Calculated properties

La$_4$As$_2$PS (space group P2/m) by r2SCAN+rVV10 => resistivity–mean free path product along the worst axis 30.9 ×10⁻¹⁶ Ω m²